Computed values

La7Y (Fm-3m) was studied in r2SCAN, where its V_zz at the Y nucleus equals 0.00 ×10²¹ V/m².

Within r2SCAN, Sc2RuB6 (Pbam) is found to have a V_zz at the Ru nucleus of -2.46 ×10²¹ V/m², an asymmetry parameter η of the Ru EFG tensor of 0.67, a Ru quadrupolar coupling constant C_Q (absolute value) of 27.4 MHz and a maximum ruthenium nuclear quadrupole resonance (NQR) frequency of 7.64 MHz.

Within r2SCAN, Mn2Pd6B (Fm-3m) is found to have a V_zz at the Mn nucleus of 0.00 ×10²¹ V/m², a V_zz at the Pd nucleus of -1.74 ×10²¹ V/m², an asymmetry parameter η of the Pd EFG tensor of 0.00, a Pd quadrupolar coupling constant C_Q (absolute value) of 27.7 MHz, a maximum palladium nuclear quadrupole resonance (NQR) frequency of 8.31 MHz and a V_zz at the B nucleus of 0.00 ×10²¹ V/m².

ScZnAl (P63/mmc) was studied in r2SCAN, where its V_zz at the Sc nucleus equals -3.11 ×10²¹ V/m², its asymmetry parameter η of the Sc EFG tensor equals 0.00, its Sc quadrupolar coupling constant C_Q (absolute value) equals 16.5 MHz, its maximum scandium nuclear quadrupole resonance (NQR) frequency equals 3.54 MHz, its V_zz at the Zn nucleus equals 4.37 ×10²¹ V/m² and its asymmetry parameter η of the Zn EFG tensor equals 0.00.

BaCu2F8 (C2) was studied in r2SCAN, where its V_zz at the Ba nucleus equals 8.32 ×10²¹ V/m², its asymmetry parameter η of the Ba EFG tensor equals 0.39, its Ba quadrupolar coupling constant C_Q (absolute value) equals 47.5 MHz and its maximum barium nuclear quadrupole resonance (NQR) frequency equals 24.4 MHz.

K2B2S5 (Pnma) was studied in r²SCAN+rVV10, where its V_zz at the K nucleus equals -1.83 ×10²¹ V/m², its asymmetry parameter η of the K EFG tensor equals 0.39, its K quadrupolar coupling constant C_Q (absolute value) equals 2.66 MHz and its maximum potassium nuclear quadrupole resonance (NQR) frequency equals 1.36 MHz.

La2MgGa6 (P-3m1) was studied in r2SCAN, where its V_zz at the La nucleus equals -0.01 ×10²¹ V/m², its V_zz at the Mg nucleus equals -0.17 ×10²¹ V/m², its asymmetry parameter η of the Mg EFG tensor equals 0.00, its Mg quadrupolar coupling constant C_Q (absolute value) equals 0.796 MHz, its maximum magnesium nuclear quadrupole resonance (NQR) frequency equals 0.239 MHz and its V_zz at the Ga nucleus equals -5.73 ×10²¹ V/m².

Within r2SCAN, NaZn(SO4)F (C2/c) is found to have a V_zz at the F nucleus of 9.79 ×10²¹ V/m² and an asymmetry parameter η of the F EFG tensor of 0.47.

CaHfRh4Si4 (P4/mmm) was studied in r2SCAN, where its V_zz at the Ca nucleus equals -1.91 ×10²¹ V/m², its asymmetry parameter η of the Ca EFG tensor equals 0.00, its Ca quadrupolar coupling constant C_Q (absolute value) equals 1.89 MHz, its maximum calcium nuclear quadrupole resonance (NQR) frequency equals 0.404 MHz, its V_zz at the Hf nucleus equals -6.52 ×10²¹ V/m² and its asymmetry parameter η of the Hf EFG tensor equals 0.00.

Within r2SCAN, VPd6Tl (P4/mmm) is found to have a V_zz at the V nucleus of -2.25 ×10²¹ V/m², an asymmetry parameter η of the V EFG tensor of 0.00, a V quadrupolar coupling constant C_Q (absolute value) of 2.83 MHz, a maximum vanadium nuclear quadrupole resonance (NQR) frequency of 0.605 MHz, a V_zz at the Tl nucleus of 6.63 ×10²¹ V/m² and an asymmetry parameter η of the Tl EFG tensor of 0.00.

Within r²SCAN+rVV10, CsPbAcSe3 (P21/m) is found to have a V_zz at the Cs nucleus of -5.44 ×10²¹ V/m², an asymmetry parameter η of the Cs EFG tensor of 0.16, a Cs quadrupolar coupling constant C_Q (absolute value) of 0.451 MHz, a maximum cesium nuclear quadrupole resonance (NQR) frequency of 0.096 MHz, a V_zz at the Pb nucleus of -16.4 ×10²¹ V/m² and an asymmetry parameter η of the Pb EFG tensor of 0.10.

Hf3SnC (Cmcm) was studied in r2SCAN, where its V_zz at the Sn nucleus equals 15.7 ×10²¹ V/m², its asymmetry parameter η of the Sn EFG tensor equals 0.50, its V_zz at the C nucleus equals -0.14 ×10²¹ V/m² and its asymmetry parameter η of the C EFG tensor equals 0.05.